crystal, space group, functional, remark, result
monoclinic Co4Ag3Al, "Cm, no. 8", LDA (VWN), another spin order may be lower, net moment per formula unit 5.31 μB
rhombohedral RhSbCo2O6, "R3, no. 146", PBE+U, -, magnetic moment 0.00 μB per formula unit
tetragonal Fe2CoAl, "P4mm, no. 99", DFT (r2SCAN), -, total magnetization 0.00 μB per formula unit
cubic KCuGe, "P2_13, no. 198", DFT (r2SCAN), -, total magnetization 0.00 μB per formula unit
DyY, P-6m2, SCAN, another spin order may be lower, magnetic moment per formula unit 5.97 μB
tetragonal Fe4PdPt5, "P4/mmm, no. 123", DFT (r2SCAN), -, magnetic moment per formula unit 0.00 μB
wurtzite BP, P63mc, DFT (r2SCAN), -, net magnetic moment 0.00 μB/formula unit
tetragonal ScCu2O4, "I4_1/a, no. 88", DFT (r2SCAN), other calculations of this phase find no net moment, net magnetic moment 1.00 μB per formula unit
orthorhombic KAuO2, "Pmna, no. 53", DFT (r2SCAN), -, total magnetic moment 0.00 μB/formula unit
monoclinic Ba3SrNi2O6, "Cc, no. 9", DFT (r2SCAN), -, total magnetization 0.00 μB per formula unit
tetragonal Y2NiPd3In2, "P-4m2, no. 115", DFT (r2SCAN), -, magnetic moment 0.00 μB per formula unit
monoclinic Na2BiSbO6, "P2_1/c, no. 14", DFT (r2SCAN), -, total spin moment 0.00 μB/formula unit
Tl2MgF4, I4/mmm, DFT (r2SCAN), -, total spin moment 0.00 μB/formula unit
cubic CaMn4Sb12, "Im-3, no. 204", DFT (r2SCAN), -, magnetic moment 0.00 μB/formula unit
monoclinic FeCo3Si2, "C2/m, no. 12", HSE12s, another spin order may be lower, total magnetic moment 7.00 μB per formula unit
TiVIr2O8, Immm, TM, another spin order may be lower, total magnetic moment 0.58 μB per formula unit
monoclinic La2ZnFeO6, "C2/m, no. 12", DFT (r2SCAN), -, magnetic moment 0.00 μB/formula unit
trigonal HfTi2S6, "P-31m, no. 162", r2SCAN+D4, -, total magnetic moment 0.00 μB per formula unit
cubic HfZrFe4, "F-43m, no. 216", DFT (r2SCAN), -, magnetic moment per formula unit 7.25 μB
orthorhombic LiMgMn2GeAs, "Pmma, no. 51", DFT (r2SCAN), -, total magnetic moment per formula unit 0.00 μ_B
tetragonal Fe5Co3PtNi, "P4mm, no. 99", MS2, another spin order may be lower, net magnetic moment 21.15 μB/formula unit
GdCuOSe, P4/nmm, DFT (r2SCAN), other calculations of this phase find no net moment, net magnetic moment 7.0 μB per formula unit
tetragonal SrTc2P2, "I4/mmm, no. 139", DFT-PBEsol, -, net magnetic moment 0.00 μB per formula unit
orthorhombic ZrNb3CrN5, "Imm2, no. 44", DFT (r2SCAN), another spin order may be lower, net magnetic moment 1.78 μB per formula unit